Simulation summary

MACE-MPA-0 (machine-learned potential) run on SiC (P3m1) (remark: doubtful: it relaxed to a cell whose proportions differ from the given one's by over 8%) finished: cell volume V = 62.02 Å³, number of atoms in the cell = 6, volume per atom = 10.34 Å³
SCAN+rVV10 run on YGa (No. 63) finished: cell volume V (8 atoms) = 186.9 Å³
r2SCAN run on CsRbKP (No. 216) finished: cell volume V = 565.9 Å³, number of atoms in the cell = 16, volume per atom = 35.37 Å³
PBE run on bcc columbium finished: cell volume V (2 atoms) = 36.14 Å³, volume per atom = 18.07 Å³
LDA run on Sn5Si3 (No. 215) finished: cell volume V = 220.0 Å³, number of atoms in the cell = 8
r2SCAN+rVV10 run on NaNi3O6 (Cm) finished: cell volume V = 225.4 Å³, number of formula units Z = 2, volume per atom = 11.27 Å³
r2SCAN run on MnNi2Ga4 (No. 166) finished: cell volume V (hexagonal axes, Z = 3) = 287.1 Å³
PET-OMat-S (machine-learned potential) run on YZnPO (No. 166) finished: cell volume V (hexagonal axes, 24 atoms) = 399.7 Å³, volume per atom = 16.65 Å³
r2SCAN run on Li3Ca2N2 (R-3m) finished: cell volume V (hexagonal axes, 21 atoms) = 344.4 Å³
PBE run on LaNi2SnSi (I4mm) finished: cell volume V = 187.5 Å³, number of formula units Z = 2
r2SCAN run on Cd4ZnSe2S2Te (No. 5) finished: cell volume V = 1091 Å³, number of formula units Z = 4, volume per atom = 27.28 Å³
MACE-MPA-0 (machine-learned potential) run on GaAl3N2P2 (No. 156) finished: cell volume V (8 atoms) = 124.4 Å³
PET-OMat-S (machine-learned potential) run on YH3 (Fm-3m) finished: cell volume V (16 atoms) = 138.1 Å³
HSE06 run on Al2AsBi (No. 122) finished: cell volume V (16 atoms) = 432.6 Å³
r2SCAN run on Sr2CaH6 (Pnma) finished: cell volume V (Z = 4) = 495.7 Å³, volume per atom = 13.77 Å³
r2SCAN run on Ni3InSn5 (No. 191) finished: cell volume V (9 atoms) = 186.0 Å³
PET-OMAD-S (machine-learned potential) run on InAlS2 (I4/mcm) finished: cell volume V = 353.1 Å³, number of formula units Z = 4
r2SCAN run on Li9La2As5 (No. 186) finished: cell volume V (Z = 2) = 624.3 Å³, volume per atom = 19.51 Å³
r2SCAN run on SrRhSn2 (No. 63) finished: cell volume V (16 atoms) = 412.2 Å³
PET-MAD-S 1.6 (machine-learned potential) run on AgCd2GaTe4 (Pm) finished: cell volume V (8 atoms) = 266.4 Å³
PET-OMAD-S (machine-learned potential) run on ScZr3Si4 (No. 44) finished: cell volume V (16 atoms) = 277.0 Å³
HSE03+SOC run on Nb3W5 (No. 229) finished: cell volume V (16 atoms) = 263.1 Å³, volume per atom = 16.45 Å³
PBE run on Ta3V7Si6 (No. 189) finished: cell volume V = 225.3 Å³, number of atoms in the cell = 16
PET-OMat-S (machine-learned potential) run on Fe2SbTe (No. 187) finished: cell volume V (4 atoms) = 72.76 Å³
PBEsol run on MgAg2SnS4 (No. 111) finished: cell volume V = 185.5 Å³, number of atoms in the cell = 8, volume per atom = 23.18 Å³
HSE06 run on SnGe7 (I-42m) finished: cell volume V (16 atoms) = 389.0 Å³
r2SCAN run on Hg2BeSnS4 (I-42m) finished: cell volume V = 377.1 Å³, number of atoms in the cell = 16, volume per atom = 23.57 Å³
r2SCAN run on In2PAs (No. 160) finished: cell volume V (hexagonal axes) = 325.2 Å³, number of formula units Z = 3, volume per atom = 27.10 Å³
rev-vdW-DF2 run on HfSiCSn (No. 156) finished: cell volume V = 75.24 Å³, number of formula units Z = 1
MACE-MPA-0 (machine-learned potential) run on Rb2Cu2OSe (No. 38) finished: cell volume V (Z = 2) = 346.5 Å³
r2SCAN+rVV10 run on NiMnS2 (No. 187) finished: cell volume V = 121.6 Å³, number of atoms in the cell = 8, volume per atom = 15.20 Å³
r2SCAN run on MgHg2ZnS4 (No. 7) finished: cell volume V = 374.1 Å³, number of formula units Z = 2, volume per atom = 23.38 Å³